DFT results

[Ziman's formula (on r²SCAN's electron-phonon coupling, with PBEsol's spin-orbit correction)] Ag₄Pt₃ (C2/m, #12): r2SCAN phonon-limited temperature coefficient of resistivity α at 300 K with any correction for spin-orbit coupling = 0.347 % per K